Computed values

Task: estimate the GGA-PBEsol result for ordered Cu2In0.5Al0.5 [C2/m].
Answer: mean distance from the In site to its 12 nearest neighbours 2.770 Å